Q: What does r2SCAN give for AgMnS2 [C2/m]?
A: The d ln M/d ln V is 0.15 and the inverse volume compressibility is 38.0 GPa.

Task: estimate the r2SCAN result for Zr2Ti3Ni2 [C2/m].
Answer: unscreened plasma frequency 2.33 eV, RMS Fermi velocity 2.04 ×10⁵ m/s, ρλ 20.0 ×10⁻¹⁶ Ω m², smallest intraband plasma frequency 2.06 eV, highest plasma frequency ω$_p$ in any direction 2.55 eV and ρ × λ (best axis) 17.5 ×10⁻¹⁶ Ω m²

Task: estimate the r2SCAN result for the Rh$_2$Si/silicon(100) metal-semiconductor junction, with Ca segregated at the interface.
Answer: interfacial energy γ 0.11 J m⁻²

Q: What does r2SCAN+U+rVV10 give for monoclinic Cl5 Cu1 Pb1 Rb1 [C2/c, monoclinic]?
A: The electric field gradient (EFG) V$_{zz}$ at copper nuclei is -16.1 ×10²¹ V/m², the (V$_{xx}$ − V$_{yy}$)/V$_{zz}$ at the Cu site is 0.03, the magnitude of the Cu quadrupole coupling constant is 85.9 MHz and the highest nuclear quadrupole resonance frequency of copper is 42.9 MHz.

Q: What does HSE06 give for triclinic Ca3 O8 P2 [P$\bar{1}$, triclinic]?
A: The computed bandgap energy is 7.04 eV.

Task: estimate the r2SCAN result for orthorhombic Au2 Ga5 Sr1 [Immm, orthorhombic].
Answer: electric field gradient (EFG) V$_{zz}$ at strontium nuclei 4.69 ×10²¹ V/m², (V$_{xx}$ − V$_{yy}$)/V$_{zz}$ at the Sr site 0.15, magnitude of the Sr quadrupole coupling constant 34.6 MHz and highest nuclear quadrupole resonance frequency of strontium 5.75 MHz

Task: estimate the r2SCAN result for orthorhombic Ni1 Sc1 Zn1 [Pnma, orthorhombic].
Answer: spectral width of the hyperbolic regime 0.00 eV and average interband dielectric loss factor ε″ over the 800–2500 nm band 46

Task: estimate the HSE06 result for rhombohedral S3 Y4 [R$\bar{3}$m, rhombohedral].
Answer: computed bandgap energy 0.00 eV

Task: estimate the mBEEF result for trigonal Au2 Pt3 [P$\bar{3}$m1, trigonal] ((11$\bar{2}$0) in-plane biaxial strain of +2%).
Answer: volume 15.9 Å^3/atom

Q: What does r2SCAN give for ZrMo2N [P4/nmm]?
A: The lowest zone-center optical phonon frequency (negative if imaginary) is 96.69 cm-1.

Q: What does HSE06 give for LiH2PO2 [C2/m]?
A: The high-frequency dielectric constant is 2.16, the refractive index n is 1.47, the birefringence is 0.065, the below-gap reflectance is 0.036 and the electronic polarisability is 4.86 Å³ per formula unit.

Task: estimate the r2SCAN result for Cs3C2Br [Cm].
Answer: heat of formation -0.48 eV per atom

Q: What does r2SCAN+rVV10 give for monoclinic C$_{12}$H$_{13}$NO$_3$S [P2$_1$, monoclinic]?
A: The valence-band separation E$_{v1}$ − E$_{v2}$ is 0.00 eV.

Q: What does r2SCAN give for tetragonal As3 Ca2 In1 Pd4 [P$\bar{4}$m2, tetragonal]?
A: The volume is 19.6 Å^3/atom.

Task: estimate the r2SCAN result for rhombohedral Cu2 Ga1 Ru1 Sc4 [R$\bar{3}$m, rhombohedral].
Answer: K$_0$ 105 GPa

Task: estimate the r2SCAN with HSE06 band edges result for a F substitutional on S (F$_\text{S}$) in rock salt CdS [Fm$\bar{3}$m, cubic] (in the growth regime where the defect forms most readily).
Answer: formation energy (charge +1, Fermi level at VBM) -1.16 eV and formation energy (charge 0, Fermi level at VBM) 0.07 eV

Q: What does r2SCAN give for the 99Ru Mössbauer spectrum of orthorhombic O7 Pb3 Ru1 [Cmmm, orthorhombic]?
A: The Ru Mössbauer isomer shift with respect to ruthenium metal is -0.03 mm/s, the e²qQ for Ru is -0.46 mm/s, the electric field gradient (EFG) V$_{zz}$ at ruthenium nuclei is -5.98 ×10²¹ V/m² and the (V$_{xx}$ − V$_{yy}$)/V$_{zz}$ at the Ru site is 0.14.

Q: What does HSE06 give for orthorhombic Pb3 S4 Sr1 [Cmmm, orthorhombic]?
A: The computed minimum direct band gap is 1.19 eV, the computed SOC-corrected band gap is 0.51 eV and the computed direct band gap with SOC is 0.51 eV.

Q: What does r2SCAN+rVV10 with HSE06 band edges give for a Mo substitutional on In (Mo$_\text{In}$) in In1 P1 (in the growth regime where the defect forms most readily)?
A: The formation energy (charge +3, Fermi level at VBM) is 2.41 eV, the formation energy (charge +2, Fermi level at VBM) is 2.00 eV, the formation energy (charge +1, Fermi level at VBM) is 1.79 eV, the formation energy (charge 0, Fermi level at VBM) is 2.81 eV, the formation energy (charge -1, Fermi level at VBM) is 4.21 eV and the formation energy (charge -2, Fermi level at VBM) is 6.28 eV.

Task: estimate the HSE06 result for BaAg5S4 [P-1].
Answer: computed single-spin-channel band gap 2.56 eV

Task: estimate the r2SCAN with HSE06 band edges result for a F substitutional on O (F$_\text{O}$) in Ruddlesden-Popper Ba$_2$ZrO$_4$ [I4/mmm, tetragonal] (Wyckoff position 4e (0, 0, 0.16), at the chemical potential limit most favorable to the defect) (remark: further charges may be stable).
Answer: formation energy (E$_F$ = E$_g$/2) -1.28 eV

Q: What does r2SCAN give for Ca3Lu4O9 [R3] (at 300 K)?
A: The phonon frequency below which 50% of the heat is carried is 52 cm-1 and the phonon frequency below which 90% of the heat is carried is 101 cm-1.

Q: What does r2SCAN shifted to the HSE06 gap give for monoclinic Hf1 Rh2 Sb2 Ti1 [Pm, monoclinic]?
A: The long-wavelength refractive index is 3.88, the high-frequency dielectric constant is 15.1, the refractive index at 589 nm is 5.07, the optical anisotropy Δn in the long-wavelength limit is 0.012, the Δn at 589 nm is 0.062 and the photon energy hν at the 1 per micron onset of direct absorption is 1.97 eV.

Q: What does r2SCAN give for cubic Cu3 S4 Sn1 [P$\bar{4}$3m, cubic]?
A: The (V$_{xx}$ − V$_{yy}$)/V$_{zz}$ at the S site is 0.00, the magnitude of the S quadrupole coupling constant is 18.1 MHz and the highest nuclear quadrupole resonance frequency of sulfur is 9.04 MHz.